Simulation summary

compound; symmetry; system; functional; result
Be2CuGaSe4; I-42m, #121; -; r2SCAN shifted to the HSE06 gap; "refractive index n (λ → ∞) 2.54; high-frequency dielectric constant ε_∞ 6.46; refractive index at a wavelength of 589 nm 2.70; Δn(λ → ∞) 0.014; double refraction for 589 nm light 0.006; V_d 11"
Mg2ZnS3; Cc; Al on Mg's site, site 4a at 0 0.08 0; r2SCAN with HSE06 band edges; "number of unpaired electrons in the +1 charge state 0.00; number of unpaired electrons in the 0 charge state 1; number of unpaired electrons in the -1 charge state 0.00"